Crystal & Symmetry & Functional & Result \\
\hline
LiMgO (lithium magnesium oxide) & P-3m1 & r²SCAN & spectral width of the transparent region above the lowest plasmon frequency 0.55 eV; energy width of the hyperbolic regime 1.11 eV; chroma C* 13; lightness L* 86; red–green coordinate a* -5; b* 12 \\
LiNi4O5 & I4/m & r²SCAN & spectral width of the transparent region above the lowest plasmon frequency 0.08 eV; chroma C* 13; lightness L* 54; red–green coordinate a* -4; b* -13; smallest eigenvalue of the plasma frequency tensor 0.40 eV \\